- rubidium hexachlorostannate (Rb2SnCl6) (space group R-3): DFT-r2SCAN unit cell volume (hexagonal axes, Z = 3) 790.9 Å³, volume per atom 29.29 Å³
- Al3P2As (space group I-4m2): DFT (LDA) unit cell volume 250.8 Å³, number of atoms in the cell 12, volume per atom 20.90 Å³
- Au3AgIn3Sb2 (space group C2221): DFT-PBEsol unit cell volume (36 atoms) 844.6 Å³
- tungsten (W) (space group Im-3m): CHGNet 0.3.0 (machine-learned potential) unit cell volume 32.32 Å³, number of atoms in the cell 2
- Tl2MnI4 (space group Cmmm): r2SCAN+U unit cell volume 645.5 Å³, number of atoms in the cell 14
- MgBiO3 (space group R-3): DFT-r2SCAN unit cell volume (hexagonal axes) 404.0 Å³, number of formula units Z 6
- BaAs (space group P-6m2): DFT-r2SCAN unit cell volume 146.1 Å³, number of atoms in the cell 4
- Mg4Au2In (space group R-3m): MACE-MPA-0 (machine-learned potential) unit cell volume (hexagonal axes, Z = 3) 436.5 Å³
- Ca3CdCr8O16 (space group P-4m2): r2SCAN+U unit cell volume 326.8 Å³, number of atoms in the cell 28
- Ga2Si4O11 (space group P-1): r2SCAN+D3(BJ) unit cell volume (Z = 1) 227.6 Å³, volume per atom 13.39 Å³
- ZnSi3C2N2 (space group P-4m2): DFT-r2SCAN unit cell volume 82.16 Å³, number of atoms in the cell 8, volume per atom 10.27 Å³
- In2AlSb3 (space group C2221): PET-OMAD-S+D3(BJ) (machine-learned potential) unit cell volume 755.4 Å³, number of atoms in the cell 24